Within r2SCAN, Cu14AuAl (Amm2) is found to have a N(EF) of 0.29 per eV per atom.
Ti2Ga3 (Fdd2) was studied in r2SCAN, where its N(EF) equals 0.49 per eV per atom.
Within r2SCAN+U, CeSBr3 (C2/m, monoclinic) is found to have a N(EF) of 0.83 per eV per atom.
La8CoIrAu2 (P2/m) was studied in r2SCAN, where its N(EF) equals 1.12 per eV per atom.
Ru3HoB2 (P6/mmm, hexagonal) was studied in r2SCAN, where its N(EF) equals 0.59 per eV per atom.
Within r2SCAN, AlWV14 (Cmmm, orthorhombic) is found to have a N(EF) of 1.00 per eV per atom.
YPd5Au2 (I4/mmm) was studied in r2SCAN, where its N(EF) equals 0.35 per eV per atom.
Within r2SCAN, Pd5MnSc2 (Pbam, orthorhombic) is found to have a N(EF) of 0.37 per eV per atom.
MgPtAg (C2/m) was studied in r2SCAN, where its N(EF) equals 0.28 per eV per atom.
PdSnTe (Pbca) was studied in r2SCAN, where its N(EF) equals 0.16 per eV per atom.
Within r2SCAN, In5Cu3Ca2 (Cmc2_1, orthorhombic) is found to have a N(EF) of 0.38 per eV per atom.
InNi2MnN (P4/mmm, tetragonal) was studied in r2SCAN, where its N(EF) equals 0.46 per eV per atom.